formula; space group; method; remark; result
Mn₂NiCoCa₆O₁₂; R32; DFT-PBEsol; not the ground state; "cell volume (hexagonal axes, 66 atoms) 740.6 Å³; volume per atom 11.22 Å³"
TaNbSi; I4/mmm; DFT-HSE06; -; cell volume (Z = 4) 198.7 Å³
Zr₆CN₅; P4/mmm; TM; -; "cell volume 146.0 Å³; number of formula units Z 1"
SnO₂ (tin dioxide); C2; DFT-PBE; -; "cell volume 667.9 Å³; number of formula units Z 8"
ZrIBr; Pnma; r2SCAN+rVV10; -; "cell volume 347.0 Å³; number of atoms in the cell 12; volume per atom 28.92 Å³"
rock-salt potassium bromide; -; DFT-r2SCAN; -; "cell volume 288.7 Å³; number of formula units Z 4"
InSmBa₂Te₅; Cmc2₁; vdW-DF2; -; "cell volume (36 atoms) 1473 Å³; volume per atom 40.91 Å³"
IrZrSb; P6̄2m; PET-MAD-S 1.6 (machine-learned potential); -; cell volume (9 atoms) 174.6 Å³